Formula; Space group; Functional; Result
Li2CdTl; F-43m; PET-OMAD-S (machine-learned potential); "unit cell volume 305.9 Å³; number of atoms in the cell 16"
half-Heusler titanium nickel tin; F-43m; LDA; "cell volume 196.2 Å³; number of formula units Z 4"
PuCdF5; C2/c; r2SCAN+U; cell volume V (Z = 4) 506.5 Å³
hexagonal lanthanum oxysulfide; -; r²SCAN; "unit cell volume 99.30 Å³; number of atoms in the cell 5"
MoSeTe; P6_3mc; r2SCAN+rVV10; cell volume V (Z = 2) 137.8 Å³
Al3GaInAs3Sb2; C222; HSE06; "volume of the conventional unit cell 1057 Å³; number of formula units Z 4"
TiSiC2; P3m1; MACE-MPA-0 (machine-learned potential); "unit cell volume 189.2 Å³; number of atoms in the cell 16; volume per atom 11.82 Å³"
gamma-gallium selenide; R3m; BEEF-vdW; volume of the unit cell (hexagonal axes, 12 atoms) 327.2 Å³
Na2B8O13; P21/c; SCAN; "volume of the conventional unit cell 948.5 Å³; number of formula units Z 4"
Bh PtCo; -; PBEsol; "unit cell volume 26.13 Å³; number of atoms in the cell 2"
Hf2ScKO6; Amm2; PBEsol; unit-cell volume (Z = 2) 270.5 Å³
Ruddlesden–Popper TiLaNaO4; -; r2SCAN+D3(BJ); cell volume V (Z = 2) 183.0 Å³